| Compound | Space group | Method | Lowest optical phonon frequency at Γ (imaginary shown as negative) [cm^-1] | Average linear thermal expansion coefficient at 300 K [ppm/K] | Mean Gruneisen parameter ⟨γ⟩ (300 K) | Constant-pressure heat capacity at 300 K [J/(mol K)] | Entropy at 298.15 K [J/(mol K)] |
|---|---|---|---|---|---|---|---|
| Mg$_{5}$S$_{4}$Se | I4/mmm | PET-OMAD-S (machine-learned potential) | 74.72 | 15.26 | 1.537 | 233.5 | 284.3 |